DFT-PBEsol gives Ir5RhCo8 (C2, No. 5) (remark: another spin order may be lower) a total spin moment of 11.53 μB/formula unit.

DFT-HSE06 predicts that Dion–Jacobson layered perovskite KCa2Nb3O10 (P2_1/m, No. 11) has a total spin moment of 0.00 μB/formula unit.

DFT-r2SCAN gives Bi2Sn3Se6 (Cmcm, No. 63) a total spin moment of 0.00 μB/formula unit.

DFT-r2SCAN predicts that K2Pb2O3 (I2_13, No. 199) has a total spin moment of 0.00 μB/formula unit.

HSEsol predicts that MnPt2Se6 (C2/m, No. 12) (remark: other calculations of this phase find no net moment) has a total spin moment of 3.00 μB/formula unit.

DFT-HSE06 gives Ba2ZnWO6 (Fm-3m) a total spin moment of 0.00 μB/formula unit.

r2SCAN+rVV10 gives KAl(CO3)2 (R-3) a total spin moment of 0.00 μB/formula unit.

DFT-r2SCAN predicts that Pb2FePuO8 (Cmmm, No. 65) has a total spin moment of 0.00 μB/formula unit.

r2SCAN+rVV10 gives SrNi2F6 (P-31m, No. 162) a total spin moment of 4.00 μB/formula unit.

r2SCAN+U predicts that Rb2VO(P2O7) (Pnma) has a total spin moment of 1.00 μB/formula unit.

DFT-PBEsol predicts that Nb16V15TeO80 (Cm) (remark: the magnetic order is undecided) has a total spin moment of 1.00 μB/formula unit.

r2SCAN+rVV10 gives AcO (P3m1) a total spin moment of 0.00 μB/formula unit.

DFT-r2SCAN gives Co8S9Cl60 (P2, No. 3) a total spin moment of 0.00 μB/formula unit.

BEEF-vdW predicts that Sb2CrO2Se3 (I4/mmm, No. 139) (remark: other calculations of this phase find no net moment) has a total spin moment of 2.71 μB/formula unit.

DFT-r2SCAN gives CaZn3O4 (Pm-3m, No. 221) a total spin moment of 0.00 μB/formula unit.

DFT-HSE06 gives AuCrO2 (R-3m) (remark: not the ground state) a total spin moment of 3.0 μB/formula unit.

DFT-r2SCAN predicts that Ba4Ti6HO13 (I4/mmm, No. 139) has a total spin moment of 0.00 μB/formula unit.

DFT-r2SCAN gives Ba2MnCo3Sb4 (C222, No. 21) (remark: doubtful: it relaxed to a cell whose proportions differ from the given one's by over 8%; another spin order may be lower) a total spin moment of 8.48 μB/formula unit.

DFT-r2SCAN predicts that Sr8Y3Cu8ZrNb4O32 (Cm, No. 8) has a total spin moment of 0.00 μB/formula unit.

r2SCAN+D4 gives PCl9 (Imm2, No. 44) a total spin moment of 0.00 μB/formula unit.

r2SCAN+rVV10 gives La2SiICl (C2/m, No. 12) a total spin moment of 0.00 μB/formula unit.

optB88-vdW gives Tl2Hg3S4 (C2) a total spin moment of 0.00 μB/formula unit.

DFT-HSE06 predicts that CrSb3Se6S2 (C2/m, No. 12) (remark: another spin order may be lower) has a total spin moment of 2.66 μB/formula unit.

DFT-r2SCAN gives Nb5Co4Ge (C2/m, No. 12) (remark: the magnetic order is undecided) a total spin moment of 3.32 μB/formula unit.